First-principles data

Fe3Ni3Zn2C2 (iron nickel zinc carbide) (Fmmm)
functional: r2SCAN meta-GGA
conventional cell volume: 432.4 Å³
number of atoms in the cell: 40
volume per atom: 10.81 Å³

V3MnCo4 intermetallic (Im-3m)
functional: r2SCAN+rVV10
conventional cell volume: 188.8 Å³
number of formula units Z: 2

TiAs2O6ClF (P3)
functional: rVV10
remark: doubtful: it relaxed to a cell whose proportions differ from the given one's by over 8%
conventional cell volume (11 atoms): 176.5 Å³
volume per atom: 16.04 Å³

Al4In2P5Sb (P3m1)
functional: r2SCAN meta-GGA
conventional cell volume: 283.1 Å³
number of atoms in the cell: 12
volume per atom: 23.59 Å³

La2Hf2N7 (C2/m)
functional: r2SCAN meta-GGA
conventional cell volume (22 atoms): 321.6 Å³

BaAuAs (barium gold arsenide) (P63/mmc)
functional: PET-OMAD-S (machine-learned potential)
conventional cell volume (6 atoms): 160.1 Å³
volume per atom: 26.68 Å³

Cl7IPb4 (Pm)
functional: PBE+D3(BJ)
conventional cell volume (12 atoms): 324.8 Å³

BaSrZrS4 (barium strontium zirconium sulfide) (P21/m)
functional: PET-MAD-S 1.6 (machine-learned potential)
conventional cell volume: 410.9 Å³
number of formula units Z: 2

B2 AgCd
functional: r2SCAN meta-GGA
conventional cell volume (Z = 1): 37.38 Å³
volume per atom: 18.69 Å³

Bi2Se3S (Cm)
functional: SevenNet-0+D3(BJ) (machine-learned potential)
conventional cell volume: 613.0 Å³
number of atoms in the cell: 24

CrSn4 (Im-3m)
functional: HISS
conventional cell volume: 259.5 Å³
number of formula units Z: 2
volume per atom: 25.95 Å³

FePb2TaO6 (Pmm2)
functional: PET-OMat-S (machine-learned potential)
conventional cell volume (Z = 1): 134.0 Å³

Al3CuGaInSe8 (R3m)
functional: HSE06 hybrid DFT
conventional cell volume (hexagonal axes, Z = 3): 923.0 Å³

Ge2HfO8Zr (I-4m2)
functional: RPBE
conventional cell volume: 296.8 Å³
number of formula units Z: 2

BF4Na (F-43m)
functional: DFT (PBE)
conventional cell volume (24 atoms): 365.8 Å³
volume per atom: 15.24 Å³

SrPdH4 (strontium palladium hydride) (Immm)
functional: HSE06 hybrid DFT
conventional cell volume (12 atoms): 149.6 Å³